CaMn3Al (I4mm, tetragonal) by a learned potential, which relaxed it where DFT didn't => volume after relaxation with a machine-learning potential only 19.14 A^3/atom, E_form (relaxed and evaluated with an ML potential) 0.182 eV/atom, energy above hull after MLIP-only relaxation 301 meV/atom
Ti3PtBe3Si2 (P-62m, hexagonal) by a learned potential, which relaxed it where DFT didn't => volume after relaxation with a machine-learning potential only 12.87 A^3/atom, E_form (relaxed and evaluated with an ML potential) -0.626 eV/atom, energy above hull after MLIP-only relaxation 38 meV/atom
Ca2PdH4 (I4/mmm) by a learned potential, which relaxed it where DFT didn't => volume after relaxation with a machine-learning potential only 12.15 A^3/atom, E_form (relaxed and evaluated with an ML potential) -0.434 eV/atom, energy above hull after MLIP-only relaxation 161 meV/atom
Th3Al5 (Fdd2, orthorhombic) by the learned potential PET-MAD, at its own relaxed structure and not DFT's => volume after relaxation with a machine-learning potential only 25.14 A^3/atom, E_form (relaxed and evaluated with an ML potential) -0.310 eV/atom, energy above hull after MLIP-only relaxation 132 meV/atom
LuB2C6 (P2/m, monoclinic) by a learned potential, which relaxed it where DFT didn't => volume after relaxation with a machine-learning potential only 9.80 A^3/atom, E_form (relaxed and evaluated with an ML potential) -0.171 eV/atom, energy above hull after MLIP-only relaxation 123 meV/atom
Ti2Sn2SbTe (P4mm, tetragonal) by a learned potential, which relaxed it where DFT didn't => volume after relaxation with a machine-learning potential only 21.69 A^3/atom, E_form (relaxed and evaluated with an ML potential) -0.400 eV/atom, energy above hull after MLIP-only relaxation 80 meV/atom
Rb2OsTaO6 (R-3m, rhombohedral) by a learned potential, which relaxed it where DFT didn't => volume after relaxation with a machine-learning potential only 14.05 A^3/atom, E_form (relaxed and evaluated with an ML potential) -2.045 eV/atom, energy above hull after MLIP-only relaxation 46 meV/atom
W3Ni3B2P (P-62m, hexagonal) by a learned potential, which relaxed it where DFT didn't => volume after relaxation with a machine-learning potential only 10.91 A^3/atom, E_form (relaxed and evaluated with an ML potential) -0.301 eV/atom, energy above hull after MLIP-only relaxation 108 meV/atom
Lu2RuPd (Fm-3m, cubic) by a learned potential, which relaxed it where DFT didn't => volume after relaxation with a machine-learning potential only 18.74 A^3/atom, E_form (relaxed and evaluated with an ML potential) -0.749 eV/atom, energy above hull after MLIP-only relaxation 36 meV/atom
nickel dihydride (I4/mmm, tetragonal) by a learned potential, which relaxed it where DFT didn't => volume after relaxation with a machine-learning potential only 6.39 A^3/atom, E_form (relaxed and evaluated with an ML potential) 0.426 eV/atom, energy above hull after MLIP-only relaxation 450 meV/atom
BaSr3PbO6 (R-3c, rhombohedral) by a learned potential, which relaxed it where DFT didn't => volume after relaxation with a machine-learning potential only 16.26 A^3/atom, E_form (relaxed and evaluated with an ML potential) -2.491 eV/atom, energy above hull after MLIP-only relaxation 93 meV/atom
HgPt2I6 (P21/c, monoclinic) by a learned potential, which relaxed it where DFT didn't => volume after relaxation with a machine-learning potential only 36.77 A^3/atom, E_form (relaxed and evaluated with an ML potential) -0.170 eV/atom, energy above hull after MLIP-only relaxation 47 meV/atom